Computed values

We ran DFT-r2SCAN on CuCo<sub>4</sub>S<sub>8</sub> (space group F-43m) and found that its volume-specific absorption cross-section σ<sub>abs</sub>/V of a small sphere in H₂O (400–700 nm) is 16 μm²/μm³ and its volume-specific absorption cross-section σ<sub>abs</sub>/V of a small sphere in H₂O (700–1350 nm) is 9.4 μm²/μm³.
When KNaSmTaO<sub>5</sub> (space group P4/nmm) is calculated with DFT-r2SCAN, the m<sub>e</sub>* in the ab plane is 0.76 m_0 and the electron effective mass m<sub>e</sub>* along the c direction is 1.6 m_0.
When substitutional Sc on the Mg site (ScMg) in cubic magnesium arsenide (space group Ia-3) is calculated with r²SCAN with HSE06 band edges (remark: further charges may be stable), the no. of unpaired electrons for defect charge +1 is 0.00 and the no. of unpaired electrons for defect charge 0 is 1.
We ran DFT-r2SCAN on Zr2CuAs4 (space group P-4m2) and found that its ε″ (interband, 3 eV) is 17 and its ε″ (interband, 5 eV) is 10.
We ran r²SCAN with HSE06 band edges on Si on N's site in Sn2O(CN2) (space group Pccn) and found that its (3+/2+) CTL above the VBM is 0.83 eV and its (3+/2+) CTL below the CBM is 1.16 eV.
We ran DFT-r2SCAN on Mg<sub>2</sub>ScTaO<sub>6</sub> (space group R3) (at 300 kelvin) and found that its lattice heat conductivity is 8.3 W/m·K, its κ<sub>L</sub> (isotopically pure) is 8.4 W/m·K, its κ<sub>L</sub> at 100 nm grain size is 4.8 W/m·K, its thermal diffusivity due to phonons is 3.0 mm²/s, its isochoric heat capacity Cv is 2.82 MJ/(m³ K) and its anharmonic linewidth/frequency (heat-capacity-weighted, %) is 1.5.
We ran DFT-r2SCAN on V substituting for Hf in Hf2Zr3TiN6 (space group C2/m) (1 in 6) (remark: doubtful) and found that its total magnetic moment per cell is 1.143 Bohr magnetons.
When CuV2O6 (space group C2/c) (at 300 K) is calculated with DFT-r2SCAN, the 3rd-order/2nd-order force ratio in percent for thermal displacements with classical statistics is 16.
When Nb<sub>3</sub>Co<sub>2</sub>RuSi<sub>3</sub> (space group P3m1) is calculated with PBEsol+SOC, the mean density of states in a window of roughly ±0.2 eV centred on E<sub>F</sub> is 0.706 states/eV per atom.
We ran G₀W₀@r²SCAN on HgBi<sub>2</sub> (space group P-3m1) and found that its excited-electron lifetime at 2 eV from one-shot GW is 10.0 fs, its inelastic mean free path of electrons at 2 eV from one-shot GW is 14.2 nm, its inelastic mean free path of electrons at 5 eV from one-shot GW is 2.5 nm, its G0W0 quasiparticle lifetime of holes 2 eV below the Fermi level is 8.8 fs and its G0W0 hole inelastic mean free path at 2 eV is 7.4 nm.
We ran DFT-r2SCAN on Cu<sub>5</sub>InGe (space group P4/mmm) and found that its CIELAB lightness is 82, its CIELAB a* (+ red, − green) is 7, its CIELAB b* is 9 and its C* value in CIELAB color space is 12.
We ran r²SCAN+U shifted to the HSE06 gap on MgFeSnF<sub>6</sub> (space group C2) and found that its direct-transition absorption onset at α = 1 × 10⁴ cm⁻¹ is 5.03 eV, its theoretical offset of the absorption onset above the band gap is 1.29 eV, its direct-transition absorption onset at α = 10 × 10⁴ cm⁻¹ is 5.20 eV, its direct-transition absorption coefficient α(589 nm) is 0.00 per μm and its ideal solar conversion efficiency of a 0.5 micron thick PV cell without phonon-assisted absorption is 0.0 %.
When NiAgAu<sub>4</sub> (space group P4/mmm) is calculated with DFT-r2SCAN, the formation energy from the elements is 0.01 eV per atom.
When a (1 1 0) slab of CrCuAl (space group P4/nmm) (film thickness 8.3 Å) is calculated with DFT-PBEsol, the E<sub>surf</sub> is 2.00 J/m2.
When P-6m2 NbN(10-10) on R-3m NaInSe2(10-14) is calculated with r²SCAN+rVV10 with HSE06 band edges (remark: this method failed a lab check: a barrier's change between two metals on one substrate), the barrier height Φ<sub>Bn</sub> is 1.17 eV and the barrier height Φ<sub>Bp</sub> is 0.61 eV.
We ran r²SCAN+rVV10 on Zr<sub>3</sub>Te<sub>4</sub>S<sub>2</sub> (space group P3m1) and found that its occupied S 3p band center relative to the Fermi level is -4.05 eV.
We ran DFT-r2SCAN on barium indium niobate (space group P4/mmm) and found that its average volume per atom is 14.4 Å³ per atom.
We ran r²SCAN+U on a (0 1 1) slab of ZnNi<sub>4</sub>O<sub>5</sub> (space group Immm) (terminated by half a plane of Zn over O) and found that its surface relaxation Δz of the outer Zn atoms (relative to the slab center, outward positive) is -0.17 Å.
When TlNbV<sub>2</sub>O<sub>8</sub> (space group P2<sub>1</sub>/m) is calculated with DFT-r2SCAN, the Wulff-averaged surface energy is 0.18 J/m2, the percentage of total facet area from the dominant form in the equilibrium morphology is 64 %, the Wulff shape flatness is 3.9, the elongation ratio of the Wulff shape is 1.02 and the formation energy E<sub>f</sub> of 5 nm NPs is -2.400 eV per atom.
When niobium oxide arsenate (space group P4/n) is calculated with DFT-r2SCAN, the average volume per atom is 12.6 Å³ per atom.
When RuAl5 (space group P-3m1) is calculated with PET-OMat-S (machine-learned potential), the lowest optical-branch frequency at the BZ center (negative for an imaginary mode) is 60.76 1/cm.
We ran r²SCAN+rVV10 on Pb<sub>3</sub>O<sub>2</sub> (space group Pmmn) and found that its ρ<sub>calc</sub> is 9.87 g/cc, its formation energy with respect to competing phases is 14 meV per atom, its energy of cohesion is 4.00 eV per atom and its N(E<sub>F</sub>) is 0.11 per eV per atom.
When Sc<sub>8</sub>C<sub>3</sub>OS<sub>3</sub> (space group R-3m) is calculated with DFT-r2SCAN, the unscreened intraband plasma energy is 2.72 eV, the smallest principal Drude plasma energy ħω_p is 2.32 eV, the ħω of the lowest plasmon is 18.26 eV, the solar absorptance α<sub>s</sub> (opaque) is 63 %, the T<sub>lum</sub> (film thickness 10 nm) is 45 % and the bandwidth of hyperbolic dispersion is 0.00 eV.
When Bi3FeO7 (space group P21) (at 300 K) is calculated with r²SCAN+U, the lattice heat conductivity is 1.9 W/m·K, the κ<sub>L</sub> (isotopically pure) is 1.9 W/m·K, the κ<sub>L</sub> at 100 nm grain size is 1.4 W/m·K, the thermal diffusivity due to phonons is 0.76 mm²/s, the isochoric heat capacity Cv is 2.47 MJ/(m³ K) and the anharmonic linewidth/frequency (heat-capacity-weighted, %) is 3.5.